* EuP6N12H4 [Fmm2]: DFT-r2SCAN total magnetic moment 7.00 μB per formula unit
* GeVO3 [R-3]: r2SCAN+U total magnetic moment 0.00 μB per formula unit
* MoMnN$_{2}$ [Pbcm]: DFT-r2SCAN total magnetic moment 0.00 μB per formula unit
* NbSe$_{2}$Br$_{2}$ [C2/m]: r2SCAN+D4 total magnetic moment 0.00 μB per formula unit
* WLuN$_{3}$ [R3c]: DFT-r2SCAN total magnetic moment 0.00 μB per formula unit
* Fe$_{3}$Sr$_{2}$PoO$_{6}$ [I$\bar{4}$2m]: DFT-r2SCAN total magnetic moment 0.00 μB per formula unit
* Fe$_{2}$MnTi$_{3}$ [P4/mmm]: DFT-r2SCAN total magnetic moment 0.62 μB per formula unit
* Th$_{4}$GeAs$_{3}$ [Cmmm]: r2SCAN+rVV10 total magnetic moment 0.00 μB per formula unit
* Ir$_{4}$FeBa$_{2}$Ge$_{3}$ [P$\bar{4}$m2]: DFT (LDA) (remark: another spin order may be lower) total magnetic moment 3.62 μB per formula unit
* AlMn$_{3}$ [P6$_{3}$/mmc]: DFT-PBEsol (remark: not the ground state) total magnetic moment 3.11 μB per formula unit
* NiLi$_{2}$O$_{2}$ [R$\bar{3}$m]: DFT-PBEsol total magnetic moment 2.0 μB per formula unit
* orthorhombic silicon diarsenide [Pbam]: rev-vdW-DF2 total magnetic moment 0.00 μB per formula unit
* AlCoCuMn [F$\bar{4}$3m]: OFR2 (remark: another spin order may be lower) total magnetic moment 4.42 μB per formula unit
* Ti2SnO6 [P-31m]: DFT-r2SCAN total magnetic moment 0.00 μB per formula unit
* ReNb2S2Se4 [P3m1]: mTASK (remark: another spin order may be lower) total magnetic moment 3.0 μB per formula unit
* NiCo$_{5}$Fe$_{6}$ [Cmmm]: DFT-r2SCAN (remark: another spin order may be lower) total magnetic moment 28.05 μB per formula unit
* Co$_{3}$Sr$_{3}$O$_{8}$ [Cm]: r2SCAN+U total magnetic moment 3.00 μB per formula unit
* PdPtFe$_{2}$Ge$_{2}$ [P4mm]: WC (remark: another spin order may be lower) total magnetic moment 3.77 μB per formula unit
* GaLaGeH [P3m1]: DFT-r2SCAN total magnetic moment 0.00 μB per formula unit
* Al$_{4}$GeO$_{8}$ [P$\bar{4}$m2]: DFT-HSE06 total magnetic moment 0.00 μB per formula unit
* SbB$_{3}$O$_{6}$ [C2]: DFT-HSE06 total magnetic moment 0.00 μB per formula unit
* VO [P-62m]: BLYP (remark: other calculations of this phase find no net moment) total magnetic moment 0.91 μB per formula unit
* Co4Al3Si [P4/mmm]: DFT-r2SCAN total magnetic moment 1.57 μB per formula unit
* Ba3Ge15Si8 [Pm-3n]: DFT-r2SCAN total magnetic moment 0.00 μB per formula unit
* AlNb$_{4}$C$_{3}$ MAX phase: DFT-r2SCAN total magnetic moment 0.00 μB per formula unit
* PdCdSb [F-43m]: DFT-r2SCAN total magnetic moment 0.00 μB per formula unit
* GaMgAgTe$_{3}$ [I$\bar{4}$2d]: DFT-r2SCAN total magnetic moment 0.00 μB per formula unit
* AgRuO3 [R-3c]: DFT-r2SCAN total magnetic moment 0.00 μB per formula unit
* tetragonal dimolybdenum nitride: DFT-r2SCAN total magnetic moment 0.00 μB per formula unit
* CH$_{5}$MnO$_{4}$P [Pnma]: r2SCAN+rVV10 total magnetic moment 0.00 μB per formula unit
* Zn$_{3}$Pt$_{8}$Si$_{5}$ [Pm]: DFT-r2SCAN total magnetic moment 0.00 μB per formula unit
* AuLi$_{2}$PS$_{4}$ [P1]: DFT-r2SCAN total magnetic moment 0.00 μB per formula unit